At the rMS-RPBEl level, LaLuNb2O8 (Cm) shows a unit cell volume (24 atoms) of 330.9 Å³.
At the DFT-LDA level, Heusler Ru2HfSn (Fm-3m) shows a unit cell volume (Z = 4) of 252.2 Å³ and a volume per atom of 15.76 Å³.
At the r2SCAN+rVV10 level, parapierrotite (TlSb₅S₈) shows a unit cell volume of 1438 Å³, a number of formula units Z of 4 and a volume per atom of 25.68 Å³.
According to MS-PBEl, B20 PtAl (P2₁3) has a conventional cell volume (Z = 4) of 115.8 Å³ and a volume per atom of 14.47 Å³.
At the SCAN+rVV10 level, rhombohedral C₃H₁₂InN (R3m) (remark: doubtful: it relaxed to a cell whose proportions differ from the given one's by over 8%) shows a cell volume V (hexagonal axes, Z = 3) of 505.9 Å³.
At the DFT (r2SCAN) level, Sc12Co6Sn (Im-3) shows a volume of the conventional unit cell (Z = 2) of 724.7 Å³ and a volume per atom of 19.07 Å³.
At the r2SCAN+U+rVV10 level, monoclinic MnFe₂Cl₈ (C2/m) shows a unit-cell volume of 506.0 Å³ and a number of formula units Z of 2.
At the OFR2 level, tetragonal AgCd₂GaSe₄ (I-42m) shows a unit cell volume (Z = 2) of 419.8 Å³.
At the DFT (r2SCAN) level, monoclinic strontium tellurite (P2₁/c) shows a volume of the unit cell of 347.8 Å³ and a number of formula units Z of 4.
At the DFT (r2SCAN) level, tetragonal Sc₂Ti₂BiSb (I4mm) shows a volume of the conventional unit cell of 259.0 Å³ and a number of atoms in the cell of 12.
At the rev-vdW-DF2 level, monoclinic ZrTiSn₂Se₈ (P2) shows a unit cell volume of 301.6 Å³ and a number of formula units Z of 1.
According to r2SCAN+rVV10, triclinic RhPS₄ (P-1) has a conventional cell volume (Z = 2) of 257.5 Å³.
According to DFT (PBEsol), monoclinic MgMn₂Hg₂Te₅ (Cm) has a volume of the unit cell of 648.7 Å³, a number of formula units Z of 2 and a volume per atom of 32.44 Å³.
At the r2SCAN+rVV10 level, DySBr (Pmmn) shows a unit cell volume of 173.2 Å³ and a number of formula units Z of 2.
According to DFT (r2SCAN), hexagonal SrRu₃Sb₃ (P6₃/m) has a unit-cell volume of 329.4 Å³ and a number of atoms in the cell of 14.
According to PET-OMAD-S (machine-learned potential), orthorhombic Ti₂TaGe₆ (C222) has a unit cell volume of 280.5 Å³ and a number of atoms in the cell of 18.
According to DFT (r2SCAN), orthorhombic Ni₅Si (Cmmm) has a volume of the conventional unit cell of 125.4 Å³ and a number of formula units Z of 2.
At the DFT (r2SCAN) level, trigonal Mn₂Cu₃Ga (P-3m1) shows a unit cell volume of 78.30 Å³ and a number of atoms in the cell of 6.
At the DFT (r2SCAN) level, B2 TiRh (Pm-3m) shows a volume of the unit cell of 29.61 Å³ and a number of atoms in the cell of 2.
At the LAK level, cubic cadmium(II) selenide (Fm-3m) shows a volume of the conventional unit cell (8 atoms) of 194.9 Å³ and a volume per atom of 24.36 Å³.
According to hybrid DFT (HSE06), orthorhombic NaAg₃ZrSe₂S₂ (Cmm2) has a cell volume (18 atoms) of 487.0 Å³.
According to MACE-MPA-0 (machine-learned potential), tetragonal AgNi₄Zn₅ (P4/mmm) has a volume of the unit cell of 128.8 Å³, a number of atoms in the cell of 10 and a volume per atom of 12.88 Å³.
According to DFT (r2SCAN), orthorhombic indium monochloride (Cmcm) has a unit cell volume (8 atoms) of 236.0 Å³ and a volume per atom of 29.50 Å³.
At the DFT-LDA level, rhombohedral TiOs (R-3m) shows a unit cell volume (hexagonal axes, 6 atoms) of 84.04 Å³.
According to DFT-LDA, Al2Te3 (Imm2) has a volume of the conventional unit cell (10 atoms) of 301.5 Å³.
According to MACE-MPA-0 (machine-learned potential), BaSrIn4O8 (P-31m) has a volume of the conventional unit cell of 256.9 Å³, a number of formula units Z of 1 and a volume per atom of 18.35 Å³.
According to WC, rhombohedral AlInO₃ (R-3) has a unit-cell volume (hexagonal axes) of 316.6 Å³ and a number of formula units Z of 6.
At the SevenNet-l3i5 (machine-learned potential) level, monoclinic Nb₂Co₂NiAl (P2/m) shows a volume of the unit cell of 80.65 Å³ and a number of formula units Z of 1.
At the SOGGA level, hexagonal Na₃AgTe (P6₃/m) shows a volume of the unit cell (Z = 2) of 285.5 Å³.
According to HSE06+D3, Ge2SbSeBr2 (P-3m1) has a volume of the conventional unit cell of 320.0 Å³, a number of atoms in the cell of 12 and a volume per atom of 26.67 Å³.
According to DFT (PBEsol), monoclinic Nb₂AsP (Pc) has a volume of the conventional unit cell of 130.8 Å³, a number of formula units Z of 2 and a volume per atom of 16.35 Å³.
At the DFT (r2SCAN) level, trigonal GaTiN (P3m1) shows a cell volume (6 atoms) of 76.20 Å³.